Calculated properties

We ran r2SCAN fit to orders on MnO (manganous oxide) in I4̄m2 (transition: Néel) and found that its Néel temperature in the mean-field approximation from a fit to the energies of magnetic configurations is 663 K, its Curie-Weiss temperature from energy mapping is -1828 K, its spin-wave bandwidth from exchange constants fitted to magnetic orderings is 124 meV and its spin-wave velocity (total-energy mapping) is 42.2 km s⁻¹. In experiments on MnO (fcc, Fm-3m), the Curie-Weiss temperature is -610 K.